Calculated properties

At the DFT-r2SCAN level, BiBaO2Cl [Cmcm] shows a magnetic moment of 0.00 μB per formula unit.

According to r2SCAN+rVV10, Li4MgSi2 [R-3m] has a total spin moment of 0.00 μB/formula unit.

According to r2SCAN+rVV10, HfGeN2 [R3m] has a magnetic moment of 0.00 μB/formula unit.

According to HSEsol, CsNa2Sb (cesium sodium antimonide) [Fm-3m] has a total spin moment of 0.00 μB per formula unit.

At the r2SCANh level, PbGe53 (lead germanide) [F-43m] shows a net moment per formula unit of 0.00 μB.

At the DFT-r2SCAN level, GdTl3 [Pm-3m] shows a magnetic moment of 0.00 μB/formula unit.

At the DFT-PBEsol level, LiTc2B2 (lithium technetium boride) [P4/mbm] shows a total magnetic moment of 0.00 μB/formula unit.

At the r2SCANh level, MgSe [P42/mnm] shows a net magnetic moment of 0.00 μB per formula unit.

According to WC, CsMnC3N3 [Fm-3m] has a net moment per formula unit of 1.00 μB.

At the DFT-PBEsol level, V7Sn [I4/mmm] shows a total magnetic moment of 0.00 μB/formula unit.

At the DFT-r2SCAN level, BaSr3V2O8 (barium strontium vanadium oxide) [Amm2] (remark: another spin order may be lower) shows a magnetic moment of 2.00 μB/formula unit.

At the DFT-HSE06 level, MnO [P42/mmc] (remark: not the ground state) shows a magnetic moment per formula unit of 3.47 μB.

According to r2SCAN+rVV10, In2GeTe4 [I-4] has a total spin moment of 0.00 μB/formula unit.

According to DFT-r2SCAN, Ti4Ir3 intermetallic [I4/mmm] (remark: the magnetic order is undecided) has a total spin moment of 0.68 μB per formula unit.

At the DFT-r2SCAN level, SiB38N37 [P3] (remark: the magnetic order is undecided) shows a magnetic moment of 1.00 μB/formula unit.

According to DFT-r2SCAN, ReB2-type MnB2 [P63/mmc] has a magnetic moment of 0.00 μB/formula unit.